Simulation summary

When Li₃YAs₂ in P-3m1 is calculated with DFT-HSE06, the lowest optical-branch frequency at the BZ center (negative for an imaginary mode) is 129.8 cm-1.
When CdHg₅S₄Se₂ in P1 is calculated with rVV10, the directional harmonic mean hole mass ⟨1/mh*⟩⁻¹ is 0.834 m_0, the G_VRH is 14.08 GPa, the E_Hill is 36.36 GPa, the maximum zone-centre phonon frequency ω_max of the modelled cell is 320.6 cm-1, the ΔE_mix vs. C2 Hg₃S₂Se and C2 Cd₃S₂Se is 2.302 meV per atom and the νH is 0.291.
We ran HSE06 with spin–orbit coupling on mobile holes (h⁺) in ZnPtTeO₆ in P-31c and found that its thermoelectric power (TEP) at 300 K with doping of 1e+18 per cubic centimetre is 785 μV/K, its thermoelectric power (TEP) at 300 K with doping of 1e+19 per cubic centimetre is 587 μV/K, its thermoelectric power (TEP) at 300 K with doping of 1e+20 per cubic centimetre is 388 μV/K and its thermoelectric power (TEP) at 300 K with doping of 1e+21 per cubic centimetre is 190 μV/K.
When Hf₂RhIr in Cmcm is calculated with DFT-r2SCAN, the nearest-neighbour Hf–Rh distance is 2.67 angstrom and the nearest-neighbour Hf–Ir distance is 2.75 angstrom.
When CsCaErCl₆ in P312 is calculated with r2SCAN+rVV10, the E(VB) − E(VB−1) is 0.00 eV.
When SrMoF₆ in R-3 is calculated with r2SCAN+U, the single-crystal elastic constant C15 is -4.3 GPa.
When Bi₂Fe₄O₉ in Pbam is calculated with r2SCAN+U, the splitting between the top valence band and the next same-spin band is 0.07 eV.
When SrCa₂Pd₃Pt₆ in R-3m is calculated with DFT-r2SCAN, the resistivity–mean free path product along the worst axis is 55.5 ×10⁻¹⁶ Ω m².